crystal	space group	method	result
HgPbSn2Te4	P2/m	PET-OMAD-S (machine-learned potential)	cell volume (Z = 1) 244.6 Å³; volume per atom 30.58 Å³
Sr2PtO3	Imm2	r²SCAN+rVV10	cell volume V 909.0 Å³; number of formula units Z 10
AuIn8Sb	C222	PET-OMat-S (machine-learned potential)	unit-cell volume (Z = 2) 553.8 Å³
strontium hydride (SrH2)	Fm-3m	DFT-PBE	volume of the conventional unit cell (12 atoms) 202.9 Å³